DFT results

According to HSE06, the complex formed by an In vacancy and substitutional Zn on the In site (VIn–ZnIn) in zinc-blende InP (remark: Zn_In–v_In(0) can rearrange into a lower defect; the host may rearrange around Zn_In–v_In(0); Zn_In–v_In can rearrange into a lower defect; v_In(0) can rearrange into a lower defect; the host may rearrange around v_In(0); v_In can rearrange into a lower defect) has an association energy (Zn_{In}[−] + V_{In}[0] + h⁺ ⇌ (Zn_{In}-V_{In})[0], positive means attraction) of 2.03 eV. According to r2SCAN, the complex formed by a Zn vacancy and a Ga antisite on the Zn site (VZn–GaZn) in InGaZnO4 (No. 10) (alloy in an ordered configuration) (remark: the host may rearrange around Ga_Zn–v_Zn(+2); a lower state of Ga_Zn–v_Zn(+2) may be missing; the host may rearrange around v_Zn(+1); a lower state of v_Zn(+1) may be missing) has an association energy (Ga_{Zn}[+] + V_{Zn}[+] ⇌ (Ga_{Zn}-V_{Zn})[2+], positive means attraction) of 0.10 eV. At the HSE06 level, the complex formed by a Na interstitial defect and substitutional N on the O site (Na_{i}–N_{O}) in alpha-quartz SiO2 (remark: the host may rearrange around N_O–Na_i(-2); some electrons of N_O–Na_i(-2) may be the host's own; the host may rearrange around Na_i(-1)) shows an association energy (n-type limit, EF = Ec, positive means attraction) of -0.09 eV. According to HSE06, the complex formed by substitutional Sr on the Hf site and substitutional N on the O site (SrHf–NO) in monoclinic HfO2 (No. 14) (remark: the host may rearrange around N_O–Sr_Hf(+4); N_O–Sr_Hf(+4) may not be converged; the host may rearrange around N_O(+6); N_O(+6) may not be converged; the host may rearrange around Sr_Hf(+2)) has an association energy (Fermi level at the host's own trapped hole's level, positive means attraction) of 0.59 eV. According to HSE06, Mg on Al's site next to Zn on Al's site in wurtzite AlN (P63mc) has an association energy (Mg_{Al}[0] + Zn_{Al}[+] ⇌ (Mg_{Al}-Zn_{Al})[+], positive means attraction) of 0.17 eV, an association energy (Mg_{Al}[0] + Zn_{Al}[0] ⇌ (Mg_{Al}-Zn_{Al})[0], positive means attraction) of 0.13 eV, an association energy (Mg_{Al}[−] + Zn_{Al}[0] ⇌ (Mg_{Al}-Zn_{Al})[−], positive means attraction) of 0.21 eV and an association energy (Mg_{Al}[−] + Zn_{Al}[−] ⇌ (Mg_{Al}-Zn_{Al})[2−], positive means attraction) of -0.62 eV. According to HSE06, the complex formed by substitutional N on the O site and substitutional Al on the Ge site (NO–AlGe) in α-quartz GeO2 (No. 152) (remark: Al_Ge–N_O(+2) has rearranged away from the named sites; the host may rearrange around Al_Ge–N_O(+2); the host may rearrange around N_O(+2)) has an association energy (Fermi level at the host's own trapped hole's level, positive means attraction) of 1.66 eV. According to HSE06, the complex formed by substitutional S on the As site and substitutional In on the Ga site (SAs–InGa) in zinc-blende GaAs (No. 216) has an association energy (p-type limit, EF = Ev, positive means attraction) of 0.14 eV, an association energy (EF = Ev + Eg/2, positive means attraction) of 0.14 eV, an association energy (n-type limit, EF = Ec, positive means attraction) of 0.14 eV and an association energy (neutral pair from neutral constituents, positive means attraction) of 0.14 eV. According to r2SCAN, the complex formed by interstitial O and substitutional Y on the La site (O_{i}–Y_{La}) in A-type La2O3 (remark: the host may rearrange around O_i(+2)) has an association energy (Y_{La}[0] + O_{i}[2+] ⇌ (Y_{La}-O_{i})[2+], positive means attraction) of 0.70 eV. According to PBE0, the complex formed by substitutional Ti on the In site and substitutional C on the O site (TiIn–CO) in c-In2O3 (remark: C_O–Ti_In(+7) has rearranged away from the named sites; the host may rearrange around C_O–Ti_In(+7); C_O–Ti_In(+7) may not be converged; C_O(+6) may not be converged) has an association energy (C_{O}[6+] + Ti_{In}[+] ⇌ (C_{O}-Ti_{In})[7+], positive means attraction) of -1.03 eV. At the PBE0 level, the complex formed by substitutional Mg on the B site and substitutional Mg on the B site (MgB–MgB) in h-BN (No. 194) (remark: Mg_B–Mg_B can rearrange into a lower defect) shows an association energy (Mg_{B}[0] + Mg_{B}[0] ⇌ (Mg_{B}-Mg_{B})[0], positive means attraction) of 2.85 eV and an association energy (Mg_{B}[−] + Mg_{B}[−] ⇌ (Mg_{B}-Mg_{B})[2−], positive means attraction) of 0.54 eV. According to r2SCAN, the complex formed by substitutional P on the Si site and substitutional Al on the Si site (PSi–AlSi) in 4H-SiC has an association energy (Al_{Si}[−] + P_{Si}[+] ⇌ (Al_{Si}-P_{Si})[0], positive means attraction) of 0.49 eV. According to r2SCAN, the complex formed by a Si vacancy and substitutional P on the Si site (VSi–PSi) in β-Si3N4 (No. 176) (remark: the host may rearrange around P_Si–v_Si(+1); P_Si–v_Si can rearrange into a lower defect; v_Si can rearrange into a lower defect) has an association energy (P_{Si}[+] + V_{Si}[0] ⇌ (P_{Si}-V_{Si})[+], positive means attraction) of 0.73 eV.